Calculated properties

HSE06 predicts that ZnSiAsP in I212121 has a p-type Fermi surface complexity factor calculated with the HSE06 hybrid functional of 1.0, a smallest principal hole effective mass (HSE06) of 0.43 m_0, a HSE06 hole effective mass along the heaviest direction of 0.52 m_0, a HSE06 minimum direct VB1–VB2 splitting near the VBM of 0.02 eV, an assured HSE06 complexity factor for holes of 1.0 and an assured valence-band density of states effective mass at the HSE06 level of 0.48 m_0.